{"compound": "La3ScN", "space_group": "Pm-3m", "method": "DFT (PBEsol)", "E_form [eV/atom]": -0.54}
{"compound": "rhombohedral BiLaRa2O6", "space_group": "R-3", "method": "HSE06 hybrid DFT", "computed smallest direct gap [eV]": 3.73}
{"compound": "monoclinic BaSb2Se4", "space_group": "P21/c", "method": "r2SCAN meta-GGA", "electronic contribution to the dielectric constant": 9.67}
{"compound": "tetragonal Be10Ce2C7", "space_group": "I4/mmm", "method": "DFT (PBE)", "mass density [g cm⁻³]": 4.70, "energy above the lowest-energy combination of other phases [meV atom⁻¹]": 36, "E_coh [eV/atom]": 5.52, "DOS(EF) [per eV per atom]": 0.21}
{"compound": "Mn3Co3B2", "space_group": "Amm2", "method": "r2SCAN meta-GGA", "mass density [g cm⁻³]": 7.43, "E_coh [eV/atom]": 4.78, "DOS(EF) [per eV per atom]": 0.31}
{"compound": "MgHgS2", "space_group": "P-4m2", "method": "r2SCAN meta-GGA", "Debye characteristic temperature from elastic data [K]": 217.8}
{"compound": "GdV6Sn4", "space_group": "R-3m", "method": "r2SCAN meta-GGA", "mass density [g cm⁻³]": 7.78, "E_coh [eV/atom]": 4.35, "DOS(EF) [per eV per atom]": 0.49}
{"compound": "β2-ThNa2F6", "method": "crystal optics for second-harmonic generation (r²SCAN's bands, shifted to HSE06's gap)", "shortest phase-matched second-harmonic wavelength [nm]": 229, "Δn(1064 nm)": 0.043}